At the DFT-r2SCAN level, BaCd17Pb (No. 160) shows a cell volume V (hexagonal axes, Z = 3) of 1361 Å³.